Calculated properties

At the r²SCAN+rVV10 level, In3AlSb4 (P-43m, #215) shows an incompressibility of 49 GPa.